CsGdZnS3 in Cmcm
functional: r²SCAN+rVV10
effective electron mass in the a direction: 0.72 mₑ
me*[001]: 2.2 mₑ
effective mass of electrons along the crystallographic b axis: 3.6 mₑ

AcSbF8 in P21/m, No. 11
functional: r²SCAN
conduction-band effective mass at 19° from the c axis: 0.86 mₑ
effective mass of electrons along the crystallographic b axis: 0.95 mₑ
effective mass of electrons at an angle of 19° to the normal of the (100) plane: 1.1 mₑ

TiRh2Sr4O9 in P321, No. 150
functional: r²SCAN
electron mass m* in the basal (ab) plane: 22 mₑ
me*[001]: 1.9 mₑ

Na3Ca2RuO6 in C2/m
functional: r²SCAN
electron mass 4° off the a-axis: 7.2 mₑ
effective mass of electrons along the crystallographic b axis: 17 mₑ
effective mass of electrons at an angle of 4° to the normal of the ab plane: 30 mₑ

HfCr2CaO6 in R3, No. 146
functional: r²SCAN+U
electron mass m* in the basal (ab) plane: 4.2 mₑ
me*[001]: 4.1 mₑ

Li4Sc3NpTe8 in R-3m
functional: r²SCAN+rVV10
electron mass m* in the basal (ab) plane: 0.41 mₑ
me*[001]: 0.76 mₑ

PtMgF6 in C2/m, No. 12
functional: r²SCAN+rVV10
electron effective mass me* at 6° to [101]: 1.5 mₑ
effective mass of electrons along the crystallographic b axis: 6.2 mₑ
electron effective mass me* at 6° to [10−1]: 18 mₑ

CaKRb3Cl6 in R-3c, No. 167
functional: r²SCAN+rVV10
electron mass m* in the basal (ab) plane: 0.47 mₑ
me*[001]: 0.43 mₑ

GeHF5 in Cc, No. 9
functional: r²SCAN+rVV10
electron effective mass me* at 15° to [10−1]: 0.75 mₑ
effective mass of electrons along the crystallographic b axis: 0.80 mₑ
electron effective mass me* at 21° to [101]: 0.88 mₑ

LiTaSe3 in C2
functional: r²SCAN
effective mass of electrons along the crystallographic b axis: 0.32 mₑ
effective mass of electrons at an angle of 30° to the normal of the ab plane: 2.0 mₑ
electron effective mass me* at 7° to [10−1]: 4.4 mₑ

C10H10BrNS in P-1
functional: r²SCAN+rVV10
electron mass 3° off the a-axis: 6.2 mₑ

IrRuKO6 in P312, No. 149
functional: r²SCAN
electron mass m* in the basal (ab) plane: 10 mₑ
me*[001]: 6.4 mₑ

C13H13Cl2CuN3OS in P-1, No. 2
functional: r²SCAN+rVV10
electron effective mass at 16° from the b axis: 25 mₑ

SrZnOS (strontium zinc oxysulfide) in Cmc21, No. 36
functional: r²SCAN
effective electron mass in the a direction: 0.24 mₑ
effective mass of electrons along the crystallographic b axis: 0.30 mₑ
me*[001]: 0.40 mₑ

CrCuSrTe3 in P21/m, No. 11
functional: r²SCAN+rVV10
effective mass of electrons along the crystallographic b axis: 0.93 mₑ
me*[001]: 2.7 mₑ
effective mass of electrons normal to the (100) plane: 21 mₑ

Pr(ClO3)3·2H2O in P212121, No. 19
functional: r²SCAN+rVV10
effective electron mass in the a direction: 5.4 mₑ
effective mass of electrons along the crystallographic b axis: 8.2 mₑ
me*[001]: 21 mₑ